Computed values

trigonal PdEuSbO6 (P-31c); DFT (r2SCAN); m*_DOS (electrons) 14 m0; NC (300 K) 1.3e+21 cm^-3; ΔE to next CB (same spin) 0.00 eV; exchange splitting between the conduction band minima of the two spin channels 1.79 eV; effective mass of a hole (m*h) 5.3 m0; density-of-states mass md* for holes 4.2 m0
K3Yb(BO3)2 (Pnnm); DFT (r2SCAN); m*_DOS (electrons) 10 m0; NC (300 K) 7.9e+20 cm^-3; ΔE to next CB (same spin) 0.00 eV; exchange splitting between the conduction band minima of the two spin channels 3.08 eV; effective mass of a hole (m*h) 5.0 m0; density-of-states mass md* for holes 5.9 m0
monoclinic UBeBaS4 (P2_1/m); DFT (r2SCAN); m*_DOS (electrons) 5.9 m0; NC (300 K) 3.6e+20 cm^-3; ΔE to next CB (same spin) 0.03 eV; exchange splitting between the conduction band minima of the two spin channels 0.76 eV; effective mass of a hole (m*h) 4.0 m0; density-of-states mass md* for holes 3.5 m0
tetragonal HfCaNa2H8 (I-4); DFT (r2SCAN); m*_DOS (electrons) 1.0 m0; NC (300 K) 2.6e+19 cm^-3; E_CB2 − E_CB1 1.63 eV; effective mass of a hole (m*h) 3.5 m0; density-of-states mass md* for holes 7.5 m0; effective density of states in the valence band at room temperature 5.1e+20 cm^-3
rhombohedral Ta3CrMg3N8 (R-3m); DFT (r2SCAN); m*_DOS (electrons) 0.94 m0; NC (300 K) 2.3e+19 cm^-3; ΔE to next CB (same spin) 0.00 eV; effective mass of a hole (m*h) 1.6 m0; density-of-states mass md* for holes 1.6 m0; effective density of states in the valence band at room temperature 5.2e+19 cm^-3
Mg2RuO4 (P4122); DFT (r2SCAN); m*_DOS (electrons) 23 m0; NC (300 K) 2.7e+21 cm^-3; ΔE to next CB (same spin) 0.00 eV; effective mass of a hole (m*h) 6.7 m0; density-of-states mass md* for holes 8.6 m0; effective density of states in the valence band at room temperature 6.3e+20 cm^-3
tetragonal Y2VO8As (I-4m2); DFT (r2SCAN); m*_DOS (electrons) 2.3 m0; NC (300 K) 8.8e+19 cm^-3; E_CB2 − E_CB1 0.22 eV; effective mass of a hole (m*h) 3.9 m0; density-of-states mass md* for holes 5.7 m0; effective density of states in the valence band at room temperature 3.4e+20 cm^-3
tetragonal SnRbCsI4 (I4mm); r2SCAN+rVV10; m*_DOS (electrons) 0.79 m0; NC (300 K) 1.8e+19 cm^-3; E_CB2 − E_CB1 0.00 eV; effective mass of a hole (m*h) 0.12 m0; density-of-states mass md* for holes 0.49 m0; effective density of states in the valence band at room temperature 8.6e+18 cm^-3